r2SCAN with HSE06 band edges run on hexagonal RbMgF3 (space group P63/mmc), interstitial H, in the growth that favours it most finished: formation energy E_f of the defect with charge +1 for a Fermi level at the top of the valence band = -3.02 eV, formation energy E_f of the defect with charge 0 for a Fermi level at the top of the valence band = 4.04 eV, formation energy E_f of the defect with charge -1 for a Fermi level at the top of the valence band = 10.39 eV
r2SCAN run on VNiB3 (space group Cmcm) finished: modulus of rigidity = 186 GPa, elastic modulus (E) = 460 GPa, negative ratio of transverse to axial strain = 0.23, crystal density = 6.02 g/cm^3, inverse volume compressibility = 285 GPa, universal anisotropic index = 0.13
r2SCAN run on CaAgAsO4 (space group Cmcm) finished: energy above the hull (EAH) = 0.0 meV/atom, cohesive energy of the solid = 4.58 eV/atom, crystal density = 4.91 g/cm^3
r2SCAN run on BiBaO2F (space group P2_1/m) finished: formation energy per atom = -2.5 eV/atom